PET-OMAD-S (machine-learned potential) gives B2AsBi (P-4m2) a conventional cell volume of 66.54 Å³, a number of atoms in the cell of 4 and a volume per atom of 16.63 Å³.
PBEsol gives the Cu-Ag-In compound Cu3AgIn2 (P1) a volume of the unit cell of 94.29 Å³, a number of atoms in the cell of 6 and a volume per atom of 15.71 Å³.
MACE-MPA-0 (machine-learned potential) predicts that Sc2PAs (P6_3/mmc) has a unit cell volume (8 atoms) of 160.0 Å³.
r2SCAN+SOC predicts that Ca3AuSn2 (P4/mmm) has a cell volume of 158.4 Å³ and a number of formula units Z of 1.
rMS-RPBEl predicts that Ti7InN2 (Fm-3m) has a unit cell volume (Z = 4) of 588.5 Å³.
AM05 predicts that Cd3B2Si3C2 (P-6m2) has a cell volume of 142.2 Å³ and a number of atoms in the cell of 10.
PBE gives the lutetium gallium aluminum oxide LuGaAl2O6 (R3) a cell volume V (hexagonal axes, 30 atoms) of 302.1 Å³.
GFN1-xTB (tight binding) predicts that Si2SnGe (P-4m2) has a cell volume of 99.78 Å³, a number of formula units Z of 1 and a volume per atom of 24.94 Å³.
r2SCAN predicts that the Hf-Zr-Cu compound HfZrCu2 (P4mm) has a conventional cell volume of 68.00 Å³, a number of formula units Z of 1 and a volume per atom of 17.00 Å³.
PBEsol predicts that InGaAl2N3As (Pm) has a unit cell volume of 113.7 Å³ and a number of formula units Z of 1.
vdW-DF-C09 gives MgZnSSe (P3m1) a unit cell volume (8 atoms) of 180.7 Å³.
optB86b-vdW gives the rubidium sodium copper sulfide RbNa2CuS2 (I4/mmm) a cell volume (12 atoms) of 322.9 Å³ and a volume per atom of 26.91 Å³.
HSE06 gives the strontium calcium oxide Sr3CaO4 (Pm-3m) a cell volume V (8 atoms) of 130.9 Å³.
r2SCAN+rVV10 gives K4PoSe (P4/mmm) a cell volume V of 252.1 Å³, a number of atoms in the cell of 6 and a volume per atom of 42.02 Å³.
MS2 gives URu2Si2 (I4/mmm) a volume of the conventional unit cell (10 atoms) of 160.8 Å³.
SCAN predicts that the platinum lead sulfide PtPbS (Pca2_1) has a cell volume V of 240.0 Å³, a number of atoms in the cell of 12 and a volume per atom of 20.00 Å³.
PBEsol gives the Ag-In-Bi compound AgIn6Bi (P4/mmm) a unit cell volume of 199.7 Å³ and a number of atoms in the cell of 8.
rev-vdW-DF2 gives the iron selenide FeSe (P4/nmm) (remark: doubtful) a unit cell volume of 72.56 Å³ and a number of formula units Z of 2.
PBEsol gives the Co-Fe-Ru-Ni compound Co8FeRu5Ni2 (I-42m) a conventional cell volume of 358.4 Å³ and a number of atoms in the cell of 32.
PBEsol predicts that the Pt-Zn-Co compound PtZnCo7 (Imm2) has a unit-cell volume (Z = 2) of 202.0 Å³.
SOGGA gives the titanium vanadium boride TiVB6 (Cm) a unit cell volume (Z = 2) of 126.4 Å³.
PBEsol gives Sr2CaSSe2 (C2/c) a cell volume V (24 atoms) of 652.9 Å³ and a volume per atom of 27.20 Å³.
LDA gives Al2PBi (R3m) a volume of the conventional unit cell (hexagonal axes) of 302.4 Å³ and a number of atoms in the cell of 12.
r2SCAN+D3(BJ) predicts that C8H18N4O6 (P2_1/c) has a unit cell volume of 581.5 Å³, a number of atoms in the cell of 72 and a volume per atom of 8.077 Å³.